DFT results

We ran r2SCAN on NaLi2SiF8 (P2/m) and found that its net magnetic moment μ is 0.08 μ_B/atom.

When CoIrZr2 (R-3m, #166) (on the lattice of Ti2IrCo) is calculated with HSE06, the net magnetic moment μ is 0.00 μ_B/atom.

We ran r2SCAN on Ir2MgCa2 (C2/c, #15) and found that its net magnetic moment μ is 0.10 μ_B/atom.

We ran r2SCAN+U on YCu3O6H6Cl3 (P-3m1, #164) and found that its net magnetic moment μ is 0.00 μ_B/atom.

We ran TASK on the (10-10) surface of Rb2LiCrI6 (P-3m1) (6.8 Å film) and found that its net magnetic moment μ is 0.30 μ_B/atom.

We ran r2SCAN+U+rVV10 on VNaCs2Cl6 (Fm-3m, #225) and found that its net magnetic moment μ is 0.20 μ_B/atom.

We ran r2SCAN+rVV10 on Os2MnO8 (P-1, #2) and found that its net magnetic moment μ is 0.00 μ_B/atom.

We ran r2SCAN+U+rVV10 on NiAg2Rb3Br9 (P-3m1, #164) and found that its net magnetic moment μ is 0.00 μ_B/atom.

We ran PBEsol+SOC on CoTiNi2N (P4/mmm) (on the lattice of CoPtNi2N) (remark: doubtful) and found that its net magnetic moment μ is 0.12 μ_B/atom.

When ScSe (scandium monoselenide) (P-6m2, #187) is calculated with r2SCAN, the net magnetic moment μ is 0.44 μ_B/atom.

When Zn9Pt2Ba (I4_1/amd, #141) is calculated with r2SCAN, the net magnetic moment μ is 0.00 μ_B/atom.

When a (110)-oriented Pt3Fe2V surface (P4/mmm, #123) (7.6 Å film) is calculated with PBEsol (remark: doubtful), the net magnetic moment μ is 0.92 μ_B/atom.

We ran EV93 on Al2TiLa3O9 (P-3m1, #164) (at 3 GPa) and found that its net magnetic moment μ is 0.07 μ_B/atom.

When CaScAs (I4/mmm) is calculated with r2SCAN, the net magnetic moment μ is 0.24 μ_B/atom.

When FeMn3 (Pmmm, #47) is calculated with r2SCAN, the net magnetic moment μ is 1.39 μ_B/atom.

When HfZr2TiO8 (P21) is calculated with r2SCAN+rVV10, the net magnetic moment μ is 0.00 μ_B/atom.

We ran r2SCAN+U on Nb2FeCa2O8 (C2/c, #15) and found that its net magnetic moment μ is 0.31 μ_B/atom.

We ran r2SCAN on Fe3ScB4 (Cmcm, #63) and found that its net magnetic moment μ is 0.00 μ_B/atom.

When Cr2O3 (P6322) is calculated with r2SCAN+U, the net magnetic moment μ is 0.00 μ_B/atom.

When Ta2HfB2 (P4/mbm, #127) is calculated with r2SCAN, the net magnetic moment μ is 0.00 μ_B/atom.

When Ta2CrSe4 (C2/m, #12) is calculated with r2SCAN, the net magnetic moment μ is 0.00 μ_B/atom.

When ordered ScI1.5Cl0.5 (C2/m, #12) is calculated with r2SCAN+rVV10, the net magnetic moment μ is 0.00 μ_B/atom.

We ran r2SCAN on Ca2YP (P4mm) (remark: the magnetic order is undecided) and found that its net magnetic moment μ is 0.09 μ_B/atom.

We ran r2SCAN on Pt5Rh2Ni5 (C2/m, #12) and found that its net magnetic moment μ is 0.71 μ_B/atom.

When Bi2YSbTe6 (R-3m, #166) is calculated with r2SCAN+rVV10, the net magnetic moment μ is 0.00 μ_B/atom.

We ran r2SCAN on V5Ge3 (P63/mcm) and found that its net magnetic moment μ is 0.20 μ_B/atom.

We ran r2SCAN+rVV10 on Np2ScK3Te6 (C2/m, #12) and found that its net magnetic moment μ is 0.00 μ_B/atom.

When V2GaAl2 (C2/c) is calculated with r2SCAN, the net magnetic moment μ is 0.00 μ_B/atom.

We ran r2SCAN on NpLa2S5 (Pnma, #62) and found that its net magnetic moment μ is 0.00 μ_B/atom.

When KCa3C4O12 (R32, #155) is calculated with r2SCAN, the net magnetic moment μ is 0.05 μ_B/atom.

We ran HISS on NiCoPd2Ca2P4 (C222, #21) and found that its net magnetic moment μ is 0.19 μ_B/atom.

We ran r2SCAN on Hf5Y4N10 (P2/m, #10) and found that its net magnetic moment μ is 0.00 μ_B/atom.